1. Sc5InGaN7 (space group R3m): r²SCAN+D3(BJ) (remark: doubtful: it includes the strain energy of another functional's geometry) formation energy -1.63 eV per atom
2. tetragonal DyNbO4: r2SCAN strongest infrared line 644 cm-1, strongest infrared line's intensity 3029 km/mol, total infrared intensity 6262 km/mol, highest polar longitudinal frequency 830 cm-1
3. R-3m Ba2NF(10-14)/Pm-3m PbTiO3(100) interface: r²SCAN+rVV10 with HSE06 band edges valence offset (film less substrate) 1.28 eV, conduction offset (film less substrate) 0.41 eV
4. CuGaSnSe4 (space group I-4), on the lattice of CuAlSnSe4: r2SCAN (remark: without LO-TO splitting) highest zone-center phonon frequency 241 cm⁻¹
5. Cu(111) on LiF(001) (rock salt structure): r²SCAN+rVV10 spacing 2.91 Å
6. ZnInCrSe4 (space group Imma): r2SCAN shear modulus 31.8 GPa, Young's modulus 82.7 GPa, Poisson ratio 0.30, density 5.68 g/cm³, hydrostatic bulk modulus 69.5 GPa, universal anisotropy index 0.50
7. NbSiO4 (space group I41/amd): r2SCAN energy above hull 101 meV/atom, cohesive energy 6.55 eV/atom, density 4.80 g/cm³
8. P-3m1 Cs2PtC2(10-10)/F-43m GaAs(110) interface: r²SCAN+rVV10 with HSE06 band edges valence offset (film less substrate) 1.26 eV, conduction offset (film less substrate) 1.47 eV
9. K2NiF4-type Rb2NiF4: r²SCAN+U electrons per atom (filled shells, Rb 4p) 6.0, band centre from the valence band top (filled shells, Rb 4p) -7.94 eV, electrons per atom (filled shells, Ni 3d) 8.2, band centre from the valence band top (filled shells, Ni 3d) -1.47 eV, electrons per atom (filled shells, F 2p) 5.8, band centre from the valence band top (filled shells, F 2p) -2.09 eV
10. Ba3Sc2O5F2 (space group I4/mmm): r2SCAN elastic constant (C11) 181 GPa, elastic constant (C12) 76.0 GPa, elastic constant (C13) 62.3 GPa, elastic constant (C33) 142 GPa, elastic constant (C44) 32.6 GPa, elastic constant (C66) 76.3 GPa
11. Mn2(SO3)(OH)2 (space group Pnma): r²SCAN+U Neel temperature 42 K, mean field temperature 63 K, Curie Weiss temperature -55 K, magnon bandwidth 7.3 meV, fastest magnon speed 2.1 km/s, slowest magnon speed 1.7 km/s
12. PbZrO3 (space group P4mm), holes: HSE06 + spin-orbit coupling Seebeck coefficient at 300 K (doping 1e+18 per cm³) 499 μV/K, Seebeck coefficient at 300 K (doping 1e+19 per cm³) 302 μV/K, Seebeck coefficient at 300 K (doping 1e+20 per cm³) 125 μV/K, Seebeck coefficient at 300 K (doping 1e+21 per cm³) 33 μV/K
13. KAuBr2Cl2 (space group C2/c): r²SCAN+rVV10 elastic constant (C44) 18.2 GPa, elastic constant (C55) 6.2 GPa, elastic constant (C66) 6.1 GPa, elastic constant (C15) 3.3 GPa, elastic constant (C25) -0.7 GPa, elastic constant (C35) -1.7 GPa
14. Nb8Ir (space group Fmmm): r2SCAN mean Bader basin volume (Nb) 16.7 Å³, mean Bader basin volume (Ir) 23.0 Å³
15. AuOCl (space group R-3): r2SCAN formation energy -0.29 eV per atom
16. Sc3Co2In (space group P4/mmm): r2SCAN mean Bader basin volume (Sc) 11.6 Å³, mean Bader basin volume (Co) 22.0 Å³, mean Bader basin volume (In) 29.0 Å³